Simulation summary

According to r2SCAN+rVV10, K5SnP3 [P21/c] has a total magnetic moment per formula unit of 0.00 μB.
According to BLYP, cubic perovskite F₃KMn has a net magnetic moment of 0.00 μB/formula unit.
According to r2SCAN, CdMg₂O₈V₂ [Cmce] has a magnetic moment per formula unit of 0.00 μB.
According to WC, InMoO₄ [Cmmm] has a magnetic moment of 0.99 μB/formula unit.
According to r2SCAN, Ag₂F₇Ti [C2/c] has a net magnetic moment of 0.00 μB per formula unit.
According to r2SCANh, BaNb₄O₁₇Ti₃ [Cmcm] has a net magnetic moment of 0.00 μB/formula unit.
According to r2SCAN+rVV10, CdRbSb [P6̄m2] has a total magnetic moment of 0.00 μB per formula unit.
According to r2SCAN, Al₂Mo [P6₂22] has a net moment per formula unit of 0.00 μB.
According to HSE06, WMoO4 [P-1] has a net magnetic moment of 0.00 μB/formula unit.
According to r2SCAN, Cu₂HgO₄ [I4₁/a] has a total magnetic moment per formula unit of 0.00 μB.
At the PBE+U level, CuMnO₂ [C2/m] (remark: not the ground state) shows a total magnetic moment of 4.0 μB per formula unit.
At the r2SCAN level, Co₂Ge₂K₂O₇ [Ama2] shows a net moment per formula unit of 0.00 μB.
According to LDA, Fe₃Mn₅ [Cmmm] has a total magnetic moment of 0.00 μB per formula unit.
At the PBEsol level, RbMnTe2 [I-4m2] shows a magnetic moment per formula unit of 4.0 μB.
According to r2SCAN, Bi₄Hg₃Li₂Pb [P4/mmm] has a net magnetic moment of 0.00 μB per formula unit.
At the PBE level, NiZnZr [P6̄2m] shows a magnetic moment of 0.00 μB/formula unit.